Simulation summary

When a-BSiTiO<sub>x</sub> (B:Si:Ti = 54:31:15) is calculated with r2SCAN+rVV10 (remark: a learned potential made the glass), the c<sub>v</sub> (harmonic, 100 K) is 0.298 J g⁻¹ K⁻¹, the c<sub>v</sub> (harmonic, 150 K) is 0.446 J g⁻¹ K⁻¹, the c<sub>v</sub> (harmonic, 200 K) is 0.574 J g⁻¹ K⁻¹, the c<sub>v</sub> (harmonic, 250 K) is 0.685 J g⁻¹ K⁻¹, the c<sub>v</sub> (harmonic, 300 K) is 0.780 J g⁻¹ K⁻¹ and the c<sub>v</sub> (harmonic, 400 K) is 0.931 J g⁻¹ K⁻¹.
We ran r2SCAN+rVV10 on a-Ge–As–Se (43 at.% Ge, 17 at.% As and 40 at.% Se) (remark: a learned potential made the glass) and found that its c<sub>v</sub> (harmonic, 100 K) is 0.224 J g⁻¹ K⁻¹, its c<sub>v</sub> (harmonic, 150 K) is 0.271 J g⁻¹ K⁻¹, its c<sub>v</sub> (harmonic, 200 K) is 0.294 J g⁻¹ K⁻¹, its c<sub>v</sub> (harmonic, 250 K) is 0.306 J g⁻¹ K⁻¹, its c<sub>v</sub> (harmonic, 300 K) is 0.313 J g⁻¹ K⁻¹ and its c<sub>v</sub> (harmonic, 400 K) is 0.320 J g⁻¹ K⁻¹.
We ran r²SCAN on amorphous Mo41B40W19 (remark: a learned potential made the glass) and found that its c<sub>v</sub> (harmonic, 100 K) is 0.126 J g⁻¹ K⁻¹, its c<sub>v</sub> (harmonic, 150 K) is 0.175 J g⁻¹ K⁻¹, its c<sub>v</sub> (harmonic, 200 K) is 0.209 J g⁻¹ K⁻¹, its c<sub>v</sub> (harmonic, 250 K) is 0.234 J g⁻¹ K⁻¹, its c<sub>v</sub> (harmonic, 300 K) is 0.252 J g⁻¹ K⁻¹ and its c<sub>v</sub> (harmonic, 400 K) is 0.275 J g⁻¹ K⁻¹.
We ran r2SCAN+rVV10 on a-Ge–Si–Se–S (33 at.% Ge, 8 at.% Si, 29 at.% Se and 30 at.% S) (remark: a learned potential made the glass) and found that its c<sub>v</sub> (harmonic, 100 K) is 0.248 J g⁻¹ K⁻¹, its c<sub>v</sub> (harmonic, 150 K) is 0.312 J g⁻¹ K⁻¹, its c<sub>v</sub> (harmonic, 200 K) is 0.349 J g⁻¹ K⁻¹, its c<sub>v</sub> (harmonic, 250 K) is 0.371 J g⁻¹ K⁻¹, its c<sub>v</sub> (harmonic, 300 K) is 0.385 J g⁻¹ K⁻¹ and its c<sub>v</sub> (harmonic, 400 K) is 0.401 J g⁻¹ K⁻¹.
When amorphous zirconium tellurium oxide (Zr/(Zr+Te) = 0.39) is calculated with r2SCAN+rVV10 (remark: a learned potential made the glass), the c<sub>v</sub> (harmonic, 500 K) is 0.462 J g⁻¹ K⁻¹ and the c<sub>v</sub> (harmonic, 600 K) is 0.477 J g⁻¹ K⁻¹.
We ran r²SCAN on Fe–Co–Mo–Ta metallic glass (42 at.% Fe, 31 at.% Co, 15 at.% Mo and 12 at.% Ta) (remark: a learned potential made the glass; some cells are partly ordered) and found that its c<sub>v</sub> (harmonic, 100 K) is 0.188 J g⁻¹ K⁻¹, its c<sub>v</sub> (harmonic, 150 K) is 0.245 J g⁻¹ K⁻¹, its c<sub>v</sub> (harmonic, 200 K) is 0.273 J g⁻¹ K⁻¹, its c<sub>v</sub> (harmonic, 250 K) is 0.288 J g⁻¹ K⁻¹, its c<sub>v</sub> (harmonic, 300 K) is 0.297 J g⁻¹ K⁻¹ and its c<sub>v</sub> (harmonic, 400 K) is 0.306 J g⁻¹ K⁻¹.